At the r²SCAN level, the (110) surface of BeGeN2 (Pna21) (ending in GeN over GeN and BeN, from the bulk band edges) shows a surface EA of 2.38 eV. According to r²SCAN, the (010) surface of marcasite FeS2 (Pnnm) (ending in S over Fe, from the bulk band edges) has a surface EA of 3.76 eV. According to HSE06, Rb₃VO₈C(010) surface (Cm) (outermost layer Rb, subsurface O, from the bulk band edges) has a surface EA of 0.92 eV. According to r²SCAN, cubic perovskite cesium strontium fluoride(110) surface (outermost layer half a layer of F, subsurface CsSrF, from the bulk band edges) has a surface EA of 0.70 eV. According to r2SCAN+D3(BJ)-ATM, the (11-20) surface of Rb2YScS4 (P-3m1) (5.9 Å film) has a surface EA of 2.44 eV. At the HSE06 level, the (31-1) face of barium titanium oxide (Ba₂Ti₃O₈) (C2/m) (outermost layer O, subsurface O and Ti, from the bulk band edges) shows a surface EA of 2.29 eV. According to TASK, a 2D sheet of HfMo₂O₈ (hafnium molybdate) has an EA of 5.01 eV. At the MS-PBEl level, a 2D sheet of Te₂As₂S (R-3m) (2 ML) shows a surface EA of 3.92 eV. At the HSE06 level, the (0001) surface of SrRh2O6 (P-31m) (ending in half a plane of Sr over 3 O, from the bulk band edges) shows a surface EA of 3.16 eV. At the HSE06 level, ordered Hg₀.₄Zn₀.₆Se₀.₆Te₀.₄(010) surface (Cm) (film 8.5 angstroms in thickness) shows a surface EA of 3.89 eV. According to PBEsol, the (11-20) face of rubidium thallium sulfide (RbTlS) (P3m1) (film 6.4 angstroms in thickness) has a surface EA of 2.38 eV. According to HSE06, GeVO₄(110) surface (Cmmm) (outermost layer O, subsurface V, from the bulk band edges) has a surface EA of 5.05 eV. According to HSE06, the (100) face of strontium erbium sulfide (SrEr₂S₄) (Pnma) (outermost layer Sr, subsurface S, from the bulk band edges) (remark: 4f levels left out) has a surface EA of 2.49 eV. According to HSE06, the (10-1) face of La₂MgTiO₆ (lanthanum magnesium titanate) (P2₁/c) (outermost layer O, subsurface O and O, from the bulk band edges) has a surface EA of 2.07 eV. At the PBEsol level, ordered Cd₀.₅Hg₀.₅Se(010) surface (Cm) (film 4.3 angstroms in thickness) shows a surface EA of 4.04 eV. According to HSE06, sulfoapatite Ba₁₀P₆O₂₄S(0001) surface (outermost layer Ba, subsurface 3 O, from the bulk band edges) has a surface EA of 0.04 eV. According to HSE06, the (011) face of yttrium magnesium indium telluride (YMgInTe₃) (Cmcm) (outermost layer Mg, subsurface Te, from the bulk band edges) has a surface EA of 3.19 eV. At the r2SCAN+rVV10 level, C₄H₁₄MnN₈O₆(111) surface (P-1) (outermost layer H (out of CH₃N), subsurface O, half a layer of H, half a layer of H, half a layer of H, O, N, CH₂N (out of CH₃N) and CH, from the bulk band edges) shows a surface EA of 3.39 eV. At the PBEsol level, Ga₄SiO₈(001) surface (C2/m) (film 15.1 angstroms in thickness) shows a surface EA of 5.52 eV. According to r²SCAN, the (110) face of barium palladium oxide (BaPd₂O₃) (I4₁/amd) (outermost layer half a layer of Pd, subsurface BaO₃, from the bulk band edges) has a surface EA of 3.39 eV. According to N12-SX, the (110) face of cesium chromium fluoride (Cs₂CrF₆) (Fm-3m) (film 12.6 angstroms in thickness) has a surface EA of 5.40 eV. According to r2SCAN+rVV10, the (10-17) surface of BiSiSe3 (R-3) (ending in Se over Se (out of SiSe), Si (out of SiSe), BiSe and Se, from the bulk band edges) has a surface EA of 4.27 eV. At the r2SCAN+rVV10 level, ordered Hg₀.₅Zn₀.₅Te(100) surface (P-4m2) (outermost layer ZnTe, subsurface HgTe, from the bulk band edges) shows a surface EA of 4.56 eV. At the HSE06 level, the (101) surface of Ba2SrO3 (Immm) (ending in BaO over SrO, from the bulk band edges) shows a surface EA of 0.23 eV. At the r²SCAN level, the (010) face of lithium zinc tin selenide (Li₂ZnSnSe₄) (Pc) (outermost layer LiZnSe₂, subsurface LiSnSe₂, from the bulk band edges) shows a surface EA of 4.13 eV. At the vdW-DF2 level, a 2D sheet of ordered InSe₀.₇₅S₀.₂₅ (P2/m) (2 ML) shows a surface EA of 5.00 eV. According to PBEsol, the (010) surface of Sn2GeSi (P21/m) (6.4 Å film, hydrogen-capped) has a surface EA of 3.49 eV. According to LDA, the (100) face of copper iridium sulfide (CuIrS₂) (C2/m) (film 17.5 angstroms in thickness) has a surface EA of 3.77 eV. According to r²SCAN, the (10-12) face of magnesium cadmium oxide (Mg₂CdO₃) (P-3m1) (outermost layer Mg₂CdO₃, subsurface Mg₂CdO₃, from the bulk band edges) has a surface EA of 2.50 eV. At the HSE06 level, the (011) face of BaY₂CuO₅ (Y211) (Pnma) (outermost layer Cu, subsurface 2 O, from the bulk band edges) shows a surface EA of 1.89 eV. According to r²SCAN, spinel zinc gallate(100) surface (Fd-3m) (outermost layer half a layer of Zn, subsurface 2 O, from the bulk band edges) has a surface EA of 3.60 eV. At the r²SCAN level, Ca₂AsI(11-20) surface (R-3m) (film 8.7 angstroms in thickness) shows a surface EA of 2.20 eV.